Formula	Symmetry	Functional	Remark	Net moment per formula unit [μB]
SnO	Pnma, No. 62	optB86b-vdW	-	0.00
Ca3Ni5O12	R3, No. 146	DFT-r2SCAN	the magnetic order is undecided	2.0
VSn2PtTe8	P3m1, No. 156	rev-vdW-DF2	another spin order may be lower	1.61
Zr8CoNi2	I4/mmm, No. 139	DFT-r2SCAN	-	0.00